Computed values

compound, symmetry, system, functional, remark, result, expt.
monoclinic KSrVSe4, No. 11, -, r²SCAN+rVV10, -, occupation n_3p per K atom 6.0; normalized first moment of the occupied K 3p projected density of states about the VBM -13.30 eV; occupation n_3d per V atom 3.8; normalized first moment of the occupied V 3d projected density of states about the VBM -2.26 eV; occupation n_4p per Se atom 4.8; normalized first moment of the occupied Se 4p projected density of states about the VBM -1.91 eV, -
tetragonal TiIr5Ga4, No. 123, -, r²SCAN, -, nearest-neighbour Ir–Ga distance 2.62 Å; nearest-neighbour Ti–Ir distance 2.64 Å, -
orthorhombic PNF2, No. 36, -, r²SCAN+rVV10, -, ρ_calc 2.61 g/cm³; decomposition energy ΔEd (compound minus competing phases) -82 meV/atom; cohesive energy 4.49 eV/atom, "PNF2 (monoclinic, high-temperature form, P21/c): density 2.22 g/cm³ (X-ray)"
film of YPb3 on AlGaSb2(001), -, -, r²SCAN with HSE06 band edges, this method failed its lab check, Schottky barrier Φn 0.06 eV; Schottky barrier Φp 0.79 eV, -
alpha-Al2O3, -, nearest-neighbor Ca_{Al}–V_{O} pair, r²SCAN, -, "complex binding energy (Ca_{Al}^0 + V_{O}^2+ → (Ca_{Al}–V_{O})^2+, energy released on pairing) 1.66 eV; complex binding energy (Ca_{Al}^- + V_{O}^2+ → (Ca_{Al}–V_{O})^+, energy released on pairing) 2.29 eV; complex binding energy (Ca_{Al}^- + V_{O}^+ → (Ca_{Al}–V_{O})^0, energy released on pairing) 1.71 eV; complex binding energy (Ca_{Al}^- + V_{O}^0 → (Ca_{Al}–V_{O})^-, energy released on pairing) 0.78 eV", -
monoclinic Eu2RhTiO6, No. 12, -, r²SCAN, -, nearest-neighbour Ti–O distance 1.95 Å; nearest-neighbour Rh–O distance 2.02 Å; nearest-neighbour Eu–O distance 2.39 Å, -
hexagonal W3MoTe6Se2, No. 187, -, r²SCAN+rVV10 shifted to the HSE06 gap, -, calculated absorption edge offset above Eg 0.77 eV; absorption threshold for vertical transitions at α = 10 μm⁻¹ 1.69 eV; coefficient of direct absorption for 589 nm light 28 per μm; ideal solar conversion efficiency of a 0.5 micron thick PV cell without phonon-assisted absorption 10.6 %, -
Zn2VWO6, P21/c, -, r²SCAN+U, -, C11 322 GPa; C12 159 GPa; C13 132 GPa; C22 381 GPa; C23 130 GPa; C33 311 GPa, -
α-quartz GeO2, P3121, F on O's site next to a vacancy of Ge, PBE0, F_O–v_Ge can rearrange into a lower defect; v_Ge can rearrange into a lower defect, "complex binding energy (F_{O}^+ + V_{Ge}^- → (F_{O}–V_{Ge})^0, energy released on pairing) 3.35 eV; complex binding energy (F_{O}^+ + V_{Ge}^2- → (F_{O}–V_{Ge})^-, energy released on pairing) 3.68 eV", -
triclinic C10H7Sb3, No. 2, -, MS0, doubtful: it includes the strain energy of another functional's geometry, E_form 0.34 eV/atom, -
orthorhombic MgTa2O6, No. 31, -, r²SCAN, -, average electron effective mass 0.89 m0, -
monoclinic CsCeS2F, No. 11, -, r²SCAN+rVV10, -, modulus of rigidity 9.4 GPa; Young's modulus (Y) 25.4 GPa; transverse contraction ratio 0.35; ρ_calc 3.98 g/cm³; bulk modulus −V(∂P/∂V) 25.7 GPa; AU 4.1, -
O3-NaCrO2, -, -, r²SCAN+U, -, Cr quadrupolar coupling constant CQ (absolute value) 2.91 MHz; maximum chromium nuclear quadrupole resonance (NQR) frequency 1.48 MHz; electric field gradient Vzz at O -1.56 ×10²¹ V/m²; O quadrupolar asymmetry parameter ηQ 0.09; O quadrupolar coupling constant CQ (absolute value) 0.963 MHz; maximum oxygen nuclear quadrupole resonance (NQR) frequency 0.288 MHz, -
tetragonal YU2N2S3, No. 139, -, r²SCAN, -, mean atomic volume 19.2 Å3/atom, -
tetragonal SrCu2SiSe4, No. 121, -, r²SCAN, -, mean atomic volume 22.9 Å3/atom, -
RbUTe2Cl, P21/m, -, r²SCAN+rVV10, -, E_hull 73 meV/atom; cohesive energy 4.09 eV/atom; ρ_calc 5.41 g/cm³; DFT+SOC formation energy -1.468 eV/atom, -